DFT results

r2SCAN+U+rVV10 run on KNiFe2Br8 (P1) finished: energy above hull = 85 meV/atom, density = 3.95 g/cm³
r²SCAN run on monoclinic SrCm2F8 (C2/m) finished: energy above hull = 47 meV/atom, cohesive energy = 5.70 eV/atom, density = 7.72 g/cm³, net moment = 0.00 μB per formula unit, formation energy with spin-orbit coupling = -4.195 eV/atom